Simulation summary

DFT-PBE run on hexagonal nickel(II) sulfide finished: volume of the unit cell = 53.50 Å³, number of formula units Z = 2